DFT results

- orthorhombic B₁₀Nd₂Ni (Pbam, #55): r²SCAN neodymium 5d occupation number per atom 1.8, DOS-weighted average of E − EF over occupied Nd 5d states -4.12 eV, nickel 3d occupation number per atom 8.6, DOS-weighted average of E − EF over occupied Ni 3d states -2.95 eV, boron 2p occupation number per atom 2.5, DOS-weighted average of E − EF over occupied B 2p states -4.97 eV
- Ba3Sr4Ag4 (Immm): r²SCAN barium 5p occupation number per atom 6.0, DOS-weighted average of E − EF over occupied Ba 5p states -14.58 eV, silver 4d occupation number per atom 9.9, DOS-weighted average of E − EF over occupied Ag 4d states -4.89 eV